Computed values

Q: What does r²SCAN give for Ru6Cu3Sb8 (space group P-3m1)?
A: The bulk modulus is 141 GPa.

Task: estimate the r²SCAN result for monoclinic CsVO2(SeO3) (space group P21, #4).
Answer: bulk modulus 28 GPa

Q: What does r2SCAN+rVV10 give for CuAlGeTe4 (space group I-4)?
A: The bulk modulus is 39 GPa.

Q: What does r²SCAN give for NaBa3BiO6 (space group R-3c)?
A: The bulk modulus is 82 GPa.

Q: What does r2SCAN+U give for CuPdO2 (space group P42/mmc)?
A: The bulk modulus is 172 GPa.

Task: estimate the r²SCAN result for trigonal Hf2Ni3PdAl2 (space group P3m1, #156).
Answer: bulk modulus 167 GPa

Task: estimate the GGA-PBEsol result for orthorhombic La2InSi2 (space group Immm, #71).
Answer: bulk modulus 72 GPa

Q: What does r2SCAN+rVV10 give for hexagonal W5N6 (space group P63/mcm, #193)?
A: The bulk modulus is 360 GPa.

Task: estimate the r²SCAN result for Nb7MoC8 (space group Fm-3m).
Answer: bulk modulus 316 GPa

Q: What does r2SCAN+rVV10 give for cubic GaCr2Te4 (space group Fd-3m, #227)?
A: The bulk modulus is 55 GPa.

Q: What does LDA give for La4Se3O (space group Pm-3m)?
A: The bulk modulus is 90 GPa.

Task: estimate the r²SCAN result for triclinic Ag3Mn(IO3)6 (space group P-1, #2).
Answer: bulk modulus 45 GPa

Task: estimate the HSE result for rhombohedral Sc4PtNi2Ga (space group R-3m, #166).
Answer: bulk modulus 113 GPa

Q: What does r²SCAN give for monoclinic Ag2Zn3 (space group C2/m, #12)?
A: The bulk modulus is 104 GPa.

Q: What does r2SCAN+rVV10 give for rhombohedral Y3Ag3HfTe8 (space group R-3m, #166)?
A: The bulk modulus is 48 GPa.

Q: What does r²SCAN give for hexagonal HfPdGa (space group P-62c, #190)?
A: The bulk modulus is 158 GPa.